| crystal | symmetry | method | result |
|---|---|---|---|
| KGe₂Te₂ | P3̄m1, no. 164 | r2SCAN+rVV10 | volume of the unit cell 163.6 Å³; number of formula units Z 1; volume per atom 32.71 Å³ |
| AlTaO₄ | F4̄3m, no. 216 | r²SCAN | volume of the unit cell 566.1 Å³; number of atoms in the cell 24 |
| In₄Se₃S | P3m1, no. 156 | rev-vdW-DF2 | volume of the unit cell 466.1 Å³; number of atoms in the cell 16; volume per atom 29.13 Å³ |
| GeZr₃C₃Sn | Amm2, no. 38 | r²SCAN | volume of the unit cell (16 atoms) 303.7 Å³; volume per atom 18.98 Å³ |